DFT results

C6H12O2N2 [P-1] by r²SCAN+rVV10 → calculated least direct gap 4.99 eV
paralstonite BaCa(CO3)2 by PBEsol, at the ground state's structure → estimated depth of Ce³⁺'s 5d level below the conduction band 1.00 eV